Computed values

crystal	symmetry	system	method	remark	result
GaAu4Cu2Sb	R-3m	-	DFT (r2SCAN)	-	lightness in the CIE L*a*b* color space 87; a* coordinate in CIELAB color space -1; CIELAB b* 6; CIELAB chroma C* 6
GaInZn3O6	R3m	Sn_In	r2SCAN with HSE06 band edges	-	charge-state transition level (+1/0) referenced to the VBM 2.77 eV; donor ionization energy (+1/0) 0.03 eV
stannite Cu2ZnGeS4	I-42m	-	perturbation theory (r2SCAN)	-	AMSET input high-frequency relative permittivity 8.1
Si2CN4	Aea2	Co_C	r2SCAN with HSE06 band edges	-	N_unpaired (q = 0) 3; N_unpaired (q = -2) 3; N_unpaired (q = -3) 2
ScAg2Bi	P4/mmm	-	DFT (r2SCAN)	-	R(450 nm) 52 %; R(550 nm) 52 %; R(633 nm) 55 %; R(650 nm) 55 %
C15H14BrN2O3V	Pc	-	r2SCAN+rVV10	-	effective hole mass 14° away from the [10−1] direction 3.1 m_e; m*_h,b 26 m_e; hole mass 22° off the ab-plane normal 35 m_e
CoCrP2	Pmc21	-	DFT (r2SCAN)	-	abs(C_Q) for Co 26.3 MHz; highest pure quadrupole resonance frequency of cobalt 5.62 MHz
SnP2S6	R3	-	r2SCAN+rVV10	-	B/G 1.44; longitudinal speed of sound 3.96 km/s; speed of sound (transverse waves) 2.37 km/s; average speed of sound 2.63 km/s; Θ_D 276 K; κ_ph,min 0.61 W/m·K
CrTi4	I4/m	+3% equibiaxial strain in (001)	CHGNet 0.3.0 (machine-learned potential)	-	energy difference ΔE with respect to the unstrained lattice 7.092 meV per atom; avg. in-plane stress (+ = tension) 2.314 GPa
Cr2MnAg2S6	C2/m	evaluated at temperature T = 300 K	DFT (r2SCAN)	-	lattice thermal conductivity 6.2 W/m·K; lattice contribution to thermal conductivity in the isotopically pure limit 6.2 W/m·K; polycrystalline lattice thermal conductivity (100 nm grain size) 5.0 W/m·K; lattice thermal diffusivity α_L 3.4 mm²/s; volumetric heat capacity at constant volume 1.80 MJ/(m³ K); C_v-weighted anharmonic phonon linewidth as % of frequency 2.9
PdNi3Ti2HfAs4	Pm	-	DFT (r2SCAN)	-	elastic tensor component C44 74.5 GPa; elastic tensor component C55 58.5 GPa; elastic tensor component C66 70.3 GPa; elastic tensor component C15 2.0 GPa; elastic tensor component C25 3.7 GPa; elastic tensor component C35 4.4 GPa
MnTiSb	Pnma	-	DFT (r2SCAN)	-	5p-projected electron count per Sb site in the occupied bands 4.0; occupied Sb 5p band centre relative to E_F -4.16 eV
IrV2Ti2	I4/mmm	-	DFT (r2SCAN)	-	ρ_ph(300 K) in the ab plane 29.86 μΩ-cm; ρ_ph(300 K) along c 95.51 μΩ-cm; e-ph coupling constant 0.680; mean free path l_e of conduction electrons at room temperature 2.843 nm
Mo5W7	C2/m	-	DFT (r2SCAN)	-	W 5d partial density of states at the Fermi level per eV per W atom 0.33; Mo 4d partial density of states at the Fermi level per eV per Mo atom 0.39
Y4AsPS2	P2/m	-	DFT (r2SCAN)	-	D(E_F) 0.32 per eV per atom
Au2IrBa6	Pnnm	-	DFT (r2SCAN)	-	5p-projected electron count per Ba site in the occupied bands 6.0; occupied Ba 5p band centre relative to E_F -14.30 eV; 5d-projected electron count per Ir site in the occupied bands 8.9; occupied Ir 5d band centre relative to E_F -1.97 eV; 5d-projected electron count per Au site in the occupied bands 9.9; occupied Au 5d band centre relative to E_F -4.79 eV
CdI2-type VTe2	-	-	LDA (VWN)	-	total magnetic moment per atom 0.16 μB/atom
Al3Zn2Ag2	P21/c	-	DFT (r2SCAN)	-	closest Zn–Al contact distance 2.65 Å; closest Ag–Al contact distance 2.68 Å
TlNpCl5	C2/c	-	r2SCAN+rVV10	-	theoretical E_g^dir 1.56 eV; bandgap calculated with spin–orbit coupling (SOC) 1.43 eV
Zr8CuAg3	P4/mmm	-	DFT (r2SCAN)	-	theoretical E_g 0.00 eV
C7H7Br2N	P21/c	-	r2SCAN+rVV10	-	energy above the ground-state hull 240 meV per atom; cohesive energy E_c 4.63 eV per atom; theoretical density 2.23 g cm⁻³
Ti2InN(10-10)/Te(10-10) interface	-	-	r2SCAN+rVV10	-	shortest interatomic distance across the interface 2.59 Å; potential step due to the interface dipole -0.816 eV
ordered Hg0.25Zn0.75S	Pmn21	-	GW (G₀W₀@r2SCAN)	-	theoretical E_g^dir 2.65 eV; Z(VBM) 0.77; quasiparticle residue at the bottom of the conduction band 0.80; bandgap calculated with spin–orbit coupling (SOC) 2.65 eV; theoretical direct gap E_g,dir with spin-orbit coupling included 2.65 eV
TiN(100)/Ba2HfS4(001) interface	-	-	r2SCAN+rVV10	this method failed a lab check: work of separation	ideal work of separation (W_sep) 0.679 J m⁻²